Calculated properties

- Al6PdSr2 (space group P-3m1, trigonal): r²SCAN formation energy relative to the convex hull 108 meV atom⁻¹, crystal binding energy relative to isolated atoms 3.59 eV per atom, total density of states (TDOS) at EF 0.42 per eV per atom, γ_bare 8.91 mJ/(mol K²), D_calc 3.86 g cm⁻³